Calculated properties

CrMgAs2O7 (space group P2_1/c) | r2SCAN+U | largest spin magnetic moment in an atom-centered sphere 3.08 μ_B | mean spin-splitting energy over the uppermost 1 eV of the occupied bands 0.002 eV | mean spin splitting ⟨ΔEs⟩ of the empty bands (lowest 1 eV) 0.031 eV | E(best non-AM order) − E(best AM order) -0.1 meV per magnetic atom
Ag3CdPt6 (space group Pm), +1.5% biaxial strain in the (010) plane | HSE06 | calculated energy band gap 0.0 eV